DFT results

formula; symmetry; theory; result
Co2 Cr6 Cu1 Se12; C2/m, no. 12; DFT (r2SCAN); "cell volume V 801.8 Å³; number of formula units Z 2"
Ga3 Ge1 Sr4; Pmm2, no. 25; DFT (r2SCAN); "cell volume V 244.8 Å³; number of atoms in the cell 8"
Hg1 K2 Te2; I4/mmm, no. 139; DFT (LDA); "cell volume V 404.5 Å³; number of atoms in the cell 10"
Mg1 Zn1 Zr2; P4/mmm, no. 123; DFT (r2SCAN); "cell volume V 79.72 Å³; number of formula units Z 1"
Ga1 Se4 Si3 Ti4; P-42m, no. 111; DFT (r2SCAN); "cell volume V 197.6 Å³; number of formula units Z 1"
Pt2 Si3; P-4c2, no. 116; DFT (r2SCAN); "cell volume V 309.8 Å³; number of formula units Z 4"
Ge1 Hf1 O6 Sc2; P-6m2, no. 187; DFT (PBEsol); "cell volume V (Z = 1) 124.3 Å³; volume per atom 12.43 Å³"
C1 O4 V1; C2/m, no. 12; r2SCAN+D4; cell volume V (Z = 4) 315.8 Å³